Simulation summary

## Hf3NiCo2 (space group P-3m1)
DFT (PBEsol) results
net magnetic moment: 0.45 μB per formula unit

## (CH6N3)(H2AsO4) (space group P21/c, #14)
HSE06+D3 results
net magnetic moment: 0.00 μB per formula unit

## Si2BC2P (space group Cmc21)
r2SCAN meta-GGA results
net magnetic moment: 0.00 μB per formula unit

## magnesite (MgCO3) (space group R-3c, #167)
DFT (PBE) results
net magnetic moment: 0.00 μB per formula unit

## LiFeP (space group P4/nmm, #129)
r2SCAN+rVV10 results
net magnetic moment: 0.00 μB per formula unit

## LiNb8O14 (space group Pbam, #55)
r2SCAN meta-GGA results
net magnetic moment: 1.00 μB per formula unit

## Zr6In2N (space group Fm-3m, #225)
r2SCAN meta-GGA results
net magnetic moment: 1.0 μB per formula unit

## BaGaN (space group P4/nmm, #129)
r2SCAN meta-GGA results
net magnetic moment: 0.00 μB per formula unit

## SiTe (space group P-3m1)
optB86b-vdW results
net magnetic moment: 0.00 μB per formula unit

## Cs2NaFeClF5 (space group I4mm, #107)
vdW-DF-cx+U results
remark: another spin order may be lower
net magnetic moment: 5.0 μB per formula unit

## Ce2Pt4ZnSn3 (space group P-4m2, #115)
r2SCAN meta-GGA results
remark: another spin order may be lower
net magnetic moment: 1.99 μB per formula unit

## Ta2Ni3Ga (space group P63/mmc, #194)
r2SCAN meta-GGA results
net magnetic moment: 2.49 μB per formula unit

## Y4MgCu2Bi (space group I4/mcm, #140)
r2SCAN meta-GGA results
net magnetic moment: 0.00 μB per formula unit

## Zr4Co2N (space group Fd-3m)
r2SCAN meta-GGA results
net magnetic moment: 0.00 μB per formula unit

## Ta2NbSe2S4 (space group Cm)
optB88-vdW results
net magnetic moment: 0.00 μB per formula unit

## L12 FePd3
revTPSS results
net magnetic moment: 4.4 μB per formula unit

## TiReO5(CN) (space group Cm, #8)
r2SCAN+rVV10 results
net magnetic moment: 0.53 μB per formula unit

## CrFe3As3 (space group C2/m, #12)
r2SCAN+rVV10 results
net magnetic moment: 10.89 μB per formula unit

## Fe2Ga3N5 (space group I-4m2, #119)
DFT (PBEsol) results
net magnetic moment: 0.00 μB per formula unit

## Mn3Fe2O6 (space group C2/m, #12)
r2SCAN+U results
net magnetic moment: 5.00 μB per formula unit

## CaEr2Te4 (space group P2/m, #10)
r2SCAN+rVV10 results
remark: 4f moments left out
net magnetic moment: 0.00 μB per formula unit

## Pt4Ni (space group I4/m, #87)
r2SCAN meta-GGA results
net magnetic moment: 2.49 μB per formula unit

## FeNi2Au (space group P-1)
r2SCAN meta-GGA results
net magnetic moment: 4.58 μB per formula unit

## PtNiCu2 (space group Pmm2, #25)
AM05 results
net magnetic moment: 0.34 μB per formula unit